## MgO (space group #225), magnesium divacancy
HSE06 results
remark: v_Mg–v_Mg(-4) may not be converged
transition level above valence band (-3/-4): 2.45 eV
transition level below conduction band (-3/-4): 4.10 eV

## quadruple perovskite CaCu<sub>3</sub>Mn<sub>4</sub>O<sub>12</sub> (space group #204)
GW (G0W0 from HSE06) results
distance between the two spins' valence tops: 0.60 eV
distance between the two spins' conduction bottoms: 0.87 eV
quasiparticle weight at valence top: 0.74
quasiparticle weight at conduction bottom: 0.73

## Sc<sub>2</sub>V<sub>2</sub>O<sub>7</sub> (space group #2)
r²SCAN+U results
elastic constant (C24): 10.2 GPa
elastic constant (C25): 7.7 GPa
elastic constant (C26): 1.5 GPa
elastic constant (C34): 1.6 GPa
elastic constant (C35): -25.2 GPa
elastic constant (C36): -9.4 GPa

## RbKCrS<sub>3</sub> (space group #15)
r²SCAN+rVV10 results
hole mass (at 17° from c): 1.4 m_e
hole mass (at 17° from the normal to the bc plane): 4.3 m_e
hole mass (along b): 28 m_e

## MgCoIrSn (space group #216), -3% equibiaxial strain in (110)
HLE17 results
net magnetic moment: 0.23 μB/atom

## Ti<sub>4</sub>CoNi<sub>3</sub> (space group #2), P-1 ordered phase, 38% dissimilar pairs
EAM (force field) results
remark: doubtful: it relaxed to a cell whose proportions differ from the given one's by over 8%
volume: 14.2 Å³/atom

## CoNiP (space group #129)
r2SCAN results
unscreened plasma energy of free electrons: 2.83 eV
least unscreened plasma energy over polarisations: 2.64 eV
lowest plasmon: 21.24 eV
sunlight absorbed by an opaque piece: 45 %
daylight through a 10 nm film: 24 %
width of hyperbolic range: 0.00 eV

## InSnF<sub>3</sub> (space group #63)
r²SCAN+rVV10 results
elastic constant (C44): 1.6 GPa
elastic constant (C55): 18.8 GPa
elastic constant (C66): 12.4 GPa

## Zr<sub>2</sub>Rh<sub>6</sub>B (space group #225)
LDA results
volume: 13.8 Å³/atom

## Ni<sub>3</sub>Pd<sub>3</sub>S<sub>8</sub> (space group #166)
HSE06 results
calculated band gap: 0.00 eV

## antifluorite Mg<sub>2</sub>C, uniaxial strain ε = +1% along [111]
M06-HF results
calculated band gap: 5.26 eV

## TiS2 (space group Pbcn)
r2SCAN results
calculated smallest direct gap: 0.642 eV